Simulation summary

Compound & Symmetry & Theory & Spread in the absorption edge across light polarizations [eV] & Independent-particle electronic dielectric constant & Theoretical maximum solar cell efficiency for a film 500 nm thick [%] & Absorption coefficient at 589 nm [per μm] \\
\hline
MgCdTe2 & P-4m2 & r2SCAN+rVV10 with independent particles and HSE06's gap & 0.05 & 6.04 & 13.9 & 0.00 \\